Calculated properties

rev-vdW-DF2 predicts that GeAsSe in Pnna ((001) biaxial strain, ε = +1.5%) has a strain energy per atom of 2.680 meV atom⁻¹ and an average of the two in-plane principal stresses (tension taken as positive) of 1.139 GPa.

PET-OMAD-S (machine-learned potential) predicts that β-YPS ((100) biaxial strain, ε = -0.75%) has a strain energy per atom of 0.852 meV atom⁻¹ and an average of the two in-plane principal stresses (tension taken as positive) of -1.386 GPa.